First-principles data

formula; symmetry; system; measured; functional; remark; calculated VBM–CBM gap [eV]
AlBO7SiSr2; P21; -; -; DFT-HSE06; -; 6.14
Hg3Te5Zn2; I-4m2; -; -; PBE0; -; 1.22
CsO2Tm; R-3m; -; -; DFT-r2SCAN; 4f levels left out; 3.01
SiS2; Fdd2; -; -; HSE06+D3; -; 4.22
TeZn; P4/nmm; -; TeZn (cubic, F-43m): band gap 2.25 eV (300 K); DFT-HSE06; -; 1.30
Cs2PuI6; Fm-3m; -; -; r2SCAN+U; -; 0.74
B2MoRe; Amm2; -; -; DFT-r2SCAN; -; 0.00
Al2Br8Ti; C2/c; -; -; DFT-HSE06; -; 2.98
GeSi3; P3m1; -; -; DFT-HSE06; -; 0.92
Br6CeTe4; C2/m; -; -; r2SCAN+rVV10; -; 0.84
CaN4Y2Zr; P2/m; -; -; DFT-HSE06; -; 0.44
Pb4(BO3)2(SO4); P21/c; -; band gap 4.03 eV (monoclinic); LAK; -; 3.44
LaO3Y; R-3; under biaxial strain of +1.5% in the (11-20) plane, other dimensions fixed; -; rev-vdW-DF2; -; 3.97
Si2BP; P2221; -; -; DFT-HSE06; -; 0.51
CN2Na2; C2/m; -; -; DFT-HSE06; -; 4.52
O5Sc2Sr2; C2/m; -; -; DFT-HSE06; -; 4.94